Simulation summary

DFT-r2SCAN gives Ba2In4Ga3Sn (space group P-4m2) an unscreened Drude ħω_p of 4.73 eV, an unscreened plasma energy (minimum over polarisation directions) of 2.13 eV, a first (lowest) plasmon energy of 11.08 eV, a plasmonic FOM (−Re ε/Im ε) at 633 nm of 0.09, a fraction of incident sunlight absorbed by an opaque specimen of 37 % and a visible light transmittance of a 10 nm film of 17 %. r2SCAN with spin–orbit coupling predicts that holes in Sr4ZnRe2O12 (space group R-3m) has a maximum power factor per unit relaxation time (PF/τ) at room temperature of 28 ×10¹⁰ W/(m K² s), a maximum power factor per unit relaxation time (PF/τ) at 600 K of 35 ×10¹⁰ W/(m K² s) and a maximum power factor per unit relaxation time (PF/τ) at 900 K of 36 ×10¹⁰ W/(m K² s). HSEsol predicts that thallium(I) trithiocarbonate (space group C2/c) has an atomic volume of 25.3 A^3/atom. DFT-r2SCAN gives Nb2Mo (space group I4/mmm) a Nb 4d PDOS at E_F (states/eV/Nb atom) of 0.71 and a Mo 4d PDOS at E_F (states/eV/Mo atom) of 0.71. PBEsol0 predicts that TiSn3S8 (space group R-3m) (-2% biaxial strain in the (11-20) plane) has a calculated E_g^dir of 1.932 eV. r2SCAN+U predicts that Sc2GaVO6 (space group R3) has a c_v at 298 K of 0.620 J g⁻¹ K⁻¹. DFT-r2SCAN predicts that RbSrPdF6 (space group Imma) has an energy separation to the next valence band of the same spin of 0.66 eV. DFT-r2SCAN predicts that Nd4GeO8 (space group Pnma) (remark: 4f levels left out) has a distance to the convex hull of 0.0 meV per atom and a density ρ of 6.63 g/cc. DFT-r2SCAN gives the (10-1) surface of LiBrO4·H2O (space group C2/c) (ending in O over BrO2H) an E − E_VBM of occupied surface states of 0.44 eV and a half the trace of the surface stress tensor (tensile positive) of 0.2 N/m. DFT-r2SCAN gives BaCa3Si10O6N12 (space group P1) (remark: signs depend on the cell's orientation) a piezoelectric matrix element e21 (stress-charge form) of 0.08 C/m2, a piezoelectric matrix element e22 (stress-charge form) of -0.18 C/m2, a piezoelectric matrix element e23 (stress-charge form) of -0.01 C/m2, a piezoelectric matrix element e24 (stress-charge form) of 0.76 C/m2, a piezoelectric matrix element e25 (stress-charge form) of -0.47 C/m2 and a piezoelectric matrix element e26 (stress-charge form) of 0.23 C/m2. DFT-HSE06 predicts that O_i in zinc gallate (space group Imma) (remark: further charges may be stable) has a (0/2-) CTL above the VBM of 2.75 eV and a (0/2-) CTL below the CBM of 0.62 eV. r2SCAN+rVV10 gives copper aluminum disulfide (103) [I-42d] deposited on Y2MoO6(110) [C2/c] an interfacial work of separation of 1.15 J m-2, a shortest interfacial contact distance of 1.80 Å and an interfacial dipole of 0.49 eV.